Computed values

formula  symmetry  theory  remark  energy at which direct absorption first reaches 1 per micrometre [eV]  calculated excess of the optical onset over the energy gap [eV]  energy at which direct absorption first reaches 10 per micrometre [eV]  direct contribution to the absorption coefficient at 589 nm [per μm]  ideal PCE at 0.5 μm absorber thickness (direct transitions only) [%]
BiCl₆Cr  #5  r²SCAN+U+rVV10 shifted to the HSE06 gap  -  4.06  0.60  4.29  0.00  0.4
AmNa₅O₆  #12  r²SCAN shifted to the HSE06 gap  -  3.93  0.20  4.84  0.00  0.1
Br₄KLiMg  #11  r²SCAN+rVV10 shifted to the HSE06 gap  -  5.35  0.16  6.29  0.00  0.0
Cs2KBi2Cl9  P321  r²SCAN shifted to the HSE06 gap+SOC  -  3.12  0.15  3.28  0.00  3.1
RbBaPuO4  I4mm  r²SCAN shifted to the HSE06 gap  -  3.15  0.40  3.61  0.00  2.0
Br₆NdRbSn  #149  r²SCAN+rVV10 shifted to the HSE06 gap  4f levels left out  4.12  0.00  4.19  0.00  0.0
F₇HK₂Ti  #11  r²SCAN shifted to the HSE06 gap  -  7.25  0.03  7.32  0.00  0.0
CH₆CaN₂O₁₀Re₂  #2  r²SCAN+rVV10 shifted to the HSE06 gap  -  4.83  0.04  5.62  0.00  0.0
BeF₄LiNa  #62  r²SCAN shifted to the HSE06 gap  -  10.17  0.20  10.50  0.00  0.0
C3H8N4O2S  P21/c  r²SCAN+rVV10 shifted to the HSE06 gap  -  4.43  0.07  4.55  0.00  0.0
lithium dihydrogen arsenate (LiH₂AsO₄)  #33  r²SCAN shifted to the HSE06 gap  -  6.55  0.25  7.29  0.00  0.0
CsMgPS₄  #11  r²SCAN+rVV10 shifted to the HSE06 gap  -  3.80  0.34  4.65  0.00  0.3
C7H8BiBr3Te  P21/c  r²SCAN+rVV10 shifted to the HSE06 gap  -  3.40  0.17  3.50  0.00  1.8
Li₂RbSe₄Ta  #40  r²SCAN+rVV10 shifted to the HSE06 gap  -  3.21  0.25  3.46  0.00  2.6
ZnBeSe2  P-4m2  r²SCAN shifted to the HSE06 gap  -  3.54  0.04  4.46  0.00  1.0
CsBe4(BO3)3  Pnma  r²SCAN shifted to the HSE06 gap  -  7.71  0.49  8.69  0.00  0.0
C₈H₈N₂Na₂O₁₄U  #2  r²SCAN+U shifted to the HSE06 gap  -  3.72  0.08  4.19  0.00  0.5
F₆Hg₃Te₂V  #12  r²SCAN+U shifted to the HSE06 gap  -  3.83  0.75  4.76  0.00  0.7
CdCeCsSe₃  #63  r²SCAN+rVV10 shifted to the HSE06 gap  -  3.77  0.66  4.77  0.00  0.7
Sr2NiUO6  P21/c  r²SCAN+U shifted to the HSE06 gap  -  4.13  0.87  4.81  0.00  0.2
F₄HgNa₂  #141  r²SCAN shifted to the HSE06 gap  -  4.68  0.57  5.71  0.00  0.0
AcCl₄La₃O₄  #25  r²SCAN shifted to the HSE06 gap  -  6.50  0.77  6.71  0.00  0.0
Ba3Sn2S7  P21/c  r²SCAN+rVV10 shifted to the HSE06 gap  -  3.38  0.05  3.78  0.00  1.8
magnesium ultraphosphate (MgP₄O₁₁)  #14  r²SCAN shifted to the HSE06 gap  -  8.18  0.88  9.34  0.00  0.0
Rb2ErInI6  R-3  r²SCAN+rVV10 shifted to the HSE06 gap  4f levels left out  3.24  0.01  3.48  0.00  2.6
Tutton salt Rb₂Cu(SO₄)₂·6H₂O  -  r²SCAN shifted to the HSE06 gap  -  5.83  1.28  9.86  0.00  0.0
CoMg₂O₆W  #146  r²SCAN+U shifted to the HSE06 gap  -  3.69  0.16  3.96  0.00  0.7
Cr₃O₁₂Tl₂  #60  r²SCAN shifted to the HSE06 gap  -  3.24  0.11  3.75  0.00  2.5
AgCl₄CsK₂  #63  r²SCAN+rVV10 shifted to the HSE06 gap  -  4.85  0.04  5.51  0.00  0.0
CsEu₂I₅  #14  r²SCAN+rVV10 shifted to the HSE06 gap  -  3.75  0.20  6.64  0.00  0.5
Br₄F₂Rb₂Tc  #12  r²SCAN+rVV10 shifted to the HSE06 gap  -  3.01  0.16  3.28  0.00  4.1
Cd₂Cl₄Cs₃F₃  #44  r²SCAN+rVV10 shifted to the HSE06 gap  -  5.24  0.54  6.39  0.00  0.0